formula & space group & case & method & remark & result \\
\hline
Ga3Al5PAs7 & Pm & neutral Al vacancy (site 2 of 5), 32-atom cell, from the pure elements & PET-MAD-S 1.6 (machine-learned potential) & - & defect formation enthalpy ΔH$_f$ 4.60 eV \\
CsPO2N2H4 & P43212 & - & r²SCAN & - & energy separation ΔE to the next valence band 0.00 eV \\
ordered Ag$_2$SnSTe$_{0.5}$Se$_{1.5}$ & P1, no. 1 & - & PBEsol & - & transverse elastic wave velocity in the polycrystal 1.516 km/s; Θ$_D$ (elastic) 171.0 K \\
Fm-3m TbAs(100) on R-3c AlF3(11-20) & - & - & r2SCAN+rVV10 with HSE06 band edges & this method failed a lab check: a barrier's change between two metals on one substrate; 4f levels left out & barrier height Φ$_{Bn}$ 2.98 eV; barrier height Φ$_{Bp}$ 7.77 eV \\
RbGeIO$_6$ & P312, no. 149 & - & r²SCAN & - & Kurtz–Perry effective second-harmonic generation coefficient d$_{KP}$ 0.78 pm/V; max. d$_{SHG}$ (all polarizations parallel) 1.14 pm/V; Miller's delta 0.120 pm/V \\
HfPdCuSn$_2$ & I$\bar{4}$m2, no. 119 & - & HSE06 & - & V/N 19.3 Å³/atom \\
C$_6$H$_{14}$F$_4$HfN$_2$O$_2$ & C2/c, no. 15 & - & r2SCAN+rVV10 & - & V$_{zz}$(N) -5.76 ×10²¹ V/m²; N quadrupolar asymmetry parameter η$_Q$ 0.07; N NQCC (absolute value) 2.85 MHz; highest nuclear quadrupole resonance frequency of nitrogen 2.19 MHz; V$_{zz}$(Hf) -16.1 ×10²¹ V/m²; Hf quadrupolar asymmetry parameter η$_Q$ 0.00 \\
Sr$_2$(NO$_3$)(OH)$_3$ & P$\bar{6}$2m, no. 189 & lithium-on-strontium substitution & HSE06 & further charges may be stable & acceptor ionization energy (0/1-) 0.95 eV; transition level ε(0/1-) measured down from the CBM 3.79 eV \\
C$_4$H$_7$LiO$_2$ & P2$_1$/c, no. 14 & - & r2SCAN + SOC & - & valence-band spin splitting 0.00 meV; valence-band spin-splitting coefficient α 0.00 eV Å; conduction-band spin splitting 0.00 meV; conduction-band spin-splitting constant α 0.00 eV Å \\
Mg$_2$Ni$_4$C & I4$_1$/amd, no. 141 & - & r²SCAN & - & formation energy from the elements -0.12 eV/atom \\
Hg$_4$BeSe$_5$ & I$\bar{4}$, no. 82 & element: Be, hole: whole & r2SCAN, with a whole hole & - & position of the first maximum in the first derivative of the full-core-hole Be K-edge XAS spectrum 114.1 eV; Be K-edge first-peak energy with a full core hole 116.9 eV; σ$_{abs}$ at the first Be K-edge XAS peak (FCH) 8.670 Mb; Be K-edge XANES main peak position with a full core hole 116.9 eV \\
Ca$_2$Pt$_3$PdSi$_4$ & C222, no. 21 & germanium-on-silicon substitution (site 2 of 3), 1 in 12 & r²SCAN & - & DOS within ~0.4 eV of E$_F$ 0.420 states/eV per atom \\
Ba4AgIn3 & P4/mmm & - & r²SCAN & - & shear modulus G 14.2 GPa; Young's modulus of elasticity 35.4 GPa; Poisson ratio 0.25; ρ 5.52 g/cm³; hydrostatic bulk modulus 23.1 GPa; Ranganathan–Ostoja-Starzewski anisotropy index 0.61 \\
C$_{12}$H$_{24}$Ca$_2$N$_6$NiO$_{24}$ & P$\bar{1}$, no. 2 & - & r2SCAN+U+rVV10 & - & electron occupation of the 2p subshell per nitrogen atom 2.8; occupied N 2p band centre relative to the VBM -5.44 eV; electron occupation of the 1s subshell per hydrogen atom 0.4; occupied H 1s band centre relative to the VBM -7.02 eV \\
YAlO3 & R-3c & - & r²SCAN & - & avg. Bader charge (Y) 2.23 e; avg. Bader charge (Al) 2.60 e; avg. Bader charge (O) -1.61 e \\
ordered Hg$_{0.5}$Cd$_{0.5}$S & Pmn2$_1$, no. 31 & - & HSE06 + SOC & - & Seebeck coefficient S of the undoped material at 900 K -528 μV K⁻¹ \\
In$_7$Ge$_3$ & P$\bar{3}$, no. 147 & - & PBEsol & - & V/N 24.9 Å³/atom \\
ScZn$_{11}$Al & C2/m, no. 12 & - & r²SCAN & - & electron occupation of the 3d subshell per scandium atom 2.4; occupied Sc 3d band centre relative to E$_F$ -1.72 eV; electron occupation of the 3d subshell per zinc atom 10; occupied Zn 3d band centre relative to E$_F$ -8.03 eV; electron occupation of the 3p subshell per aluminum atom 3.6; occupied Al 3p band centre relative to E$_F$ -4.40 eV \\
non-crystalline Si-N-O (40 at.% N and 20 at.% O, balance Si) & - & copper interstitial defect, mean over sites & HSE06 & this method missed its lab check in oxides; a learned potential made the glass; only 1 of 6 sites gave a value & vertical CTL (+1 → 0) vs. VBM 4.29 eV; vertical charge transition level below the CBM, charge +1 to 0 0.34 eV \\
Ca2AgGaTe4 & I-42m & bands: hse06, direction: fastest, kelvin: 300, field: 20, length: 50, mass: 0.35 & ensemble Monte Carlo (on r2SCAN's valleys corrected by HSE06, with an input set by hand) & with an input chosen by hand, with the atoms held under strain & μ$_e$ along the field (Monte Carlo) 140 cm²/(V s) \\
ZrCuAl & Imma, no. 74 & - & r²SCAN & - & reflectivity (450 nm) 43 %; reflectivity (550 nm) 53 %; reflectivity (633 nm) 57 %; reflectivity (650 nm) 58 % \\
SnHgCu$_2$SeS$_2$Te & Cm, #8 & - & LDA & - & DOS within ~0.2 eV of E$_F$ 0.098 states/eV per atom \\
VSe$_2$ (vanadium diselenide) & R3m, no. 160 & - & BEEF-vdW & doubtful: the gap is so narrow that the bands may be crossed or inverted & computed band gap 0.13 eV \\
KNaZnCdSbAs & P3m1 & - & r²SCAN & - & threshold energy for strong absorption (10 per micrometer) 1.953 eV; 589 nm reflectivity 33.69 %; index of refraction n for 589 nm light 3.685; absorption index k at 589 nm 0.527; index of refraction n for 193 nm light 1.225; absorption index k at 193 nm 1.456 \\